First-principles data

We ran r²SCAN+rVV10 on PtTe2/1L-PbI2 and found that its Wad (unrelaxed) is 0.190 J/m2, its vertical distance between the monolayer and the surface is 3.70 Å, its work function Φ of the contact is 4.38 eV and its vacuum level with the sheet relative to that without it is -0.0835 eV.
We ran PBEsol on Mg2NiGaO6 (R3) (biaxial ε∥ = +0.5%, (0001) plane) and found that its total magnetic moment per atom is 0.1 μB per atom.
We ran revTPSS on HfTi2VN4 (P3m1) and found that its cell volume per atom is 10 Å3/atom.
When the (001) surface of Sc6GeS4 (Cmcm) (ending in S over Sc) is calculated with r2SCAN, the electron work function is 4.5 eV.